Simulation summary

Formula; Space group; Functional; Result
LaNi₅Al₂; I4/mmm; DFT-r2SCAN; "cell volume V 217.3 Å³; number of atoms in the cell 16"
Cs₂WSe₄; Pnma; r2SCAN+rVV10; "cell volume V 1011 Å³; number of formula units Z 4"
Nb₃V₂Ru₃; Amm2; DFT-PBEsol; cell volume V (Z = 2) 236.6 Å³
H₄PbNCl₃; R3; CHGNet 0.3.0+D3(BJ) (machine-learned potential); "cell volume V (hexagonal axes, Z = 3) 515.0 Å³; volume per atom 19.08 Å³"
SnF2; Fm-3m; DFT-PBEsol; "cell volume V 192.3 Å³; number of formula units Z 4; volume per atom 16.03 Å³"
TaWN₂; P3m1; SevenNet-l3i5 (machine-learned potential); "cell volume V 50.00 Å³; number of formula units Z 1"
YScO3; Pnma; DFT-HSE06; cell volume V (20 atoms) 243.9 Å³
MnIr₃Al₂; P-3m1; DFT-HSE06; "cell volume V 81.73 Å³; number of formula units Z 1; volume per atom 13.62 Å³"
rock-salt EuS; Fm-3m; HSE06+D3; "cell volume V (Z = 4) 201.1 Å³; volume per atom 25.14 Å³"
LaSc(BH₄)₆; Fm-3; r2SCANh; "cell volume V (Z = 4) 1341 Å³; volume per atom 10.48 Å³"
TaGa₂Al₃; P-4m2; DFT-HSE06; "cell volume V (Z = 1) 101.5 Å³; volume per atom 16.92 Å³"
WS₃; Pm-3m; GFN1-xTB (tight binding); cell volume V (Z = 1) 101.8 Å³
TaAu; Cmcm; TM; cell volume V (8 atoms) 137.5 Å³
SbNbO₄; I4₁/a; DFT-r2SCAN; cell volume V (Z = 4) 304.4 Å³
CoAg; P-6m2; DFT-PBE; "cell volume V 29.19 Å³; number of atoms in the cell 2"
PdAuSb2; P-3m1; DFT-r2SCAN; "cell volume V 88.92 Å³; number of atoms in the cell 4"
NaAlSi; P4/nmm; DFT (LDA); cell volume V (Z = 2) 119.2 Å³
AgCu₂S₂; P-42₁m; DFT-r2SCAN; "cell volume V 167.8 Å³; number of atoms in the cell 10"
Cd4As2Se; P-6m2; DFT-PBEsol; "cell volume V 201.8 Å³; number of atoms in the cell 7; volume per atom 28.83 Å³"
KSrZrNbO6; P42/mmc; MACE-MPA-0 (machine-learned potential); cell volume V (20 atoms) 282.1 Å³
Ag2SeO4; Fddd; DFT-HSE06; "cell volume V 859.0 Å³; number of atoms in the cell 56"
MgZn2Te3; P3m1; SevenNet-0 (machine-learned potential); cell volume V (6 atoms) 186.8 Å³
NiNb₂O₆; Pbcn; DFT (LDA); "cell volume V (36 atoms) 379.8 Å³; volume per atom 10.55 Å³"
CeAsSe; Pnma; DFT-r2SCAN; "cell volume V 599.8 Å³; number of atoms in the cell 24"
C₁₄H₈Fe₂N₆O₄S₄; P-1; HSE06+D3; "cell volume V (38 atoms) 503.3 Å³; volume per atom 13.24 Å³"
AgBiTe₂; R-3m; PET-OMAD-S (machine-learned potential); cell volume V (hexagonal axes, 12 atoms) 337.8 Å³
Al₃As₂Sb; I-4m2; PET-MAD-S 1.6+D3(BJ) (machine-learned potential); "cell volume V 295.8 Å³; number of atoms in the cell 12"
Ag3Cu4F12; I4/mmm; DFT-r2SCAN; "cell volume V 468.2 Å³; number of formula units Z 2; volume per atom 12.32 Å³"
SrPtSi; P213; DFT-r2SCAN; "cell volume V 275.9 Å³; number of atoms in the cell 12; volume per atom 22.99 Å³"
Al₂In₂P₃Sb; Pmm2; DFT (LDA); "cell volume V 192.9 Å³; number of atoms in the cell 8"
Ca2Sr6NiPd; Amm2; MACE-MPA-0 (machine-learned potential); cell volume V (20 atoms) 867.9 Å³
Ni₄Rh₃; C2/m; DFT-r2SCAN; cell volume V (Z = 2) 170.7 Å³